Calculated properties

At the r2SCAN with HSE06 band edges level, 3C-SiC(110) with a Nb3In overlayer (remark: this method failed its lab check) shows a barrier height ΦBn of 0.23 eV and a barrier height ΦBp of 1.99 eV.
At the r2SCAN+rVV10 and r2SCAN level, Ba2BiInSe5 [Cmc21] shows an electron Fröhlich coupling constant of 1.23, a polaronic binding energy of a conduction electron of 23 meV, an electron polaron effective mass of 0.30 m_e, a hole polaron coupling constant (Froehlich alpha) of 2.12, a binding energy E_pol of a hole polaron of 40 meV and a m* (hole polaron) of 1.1 m_e.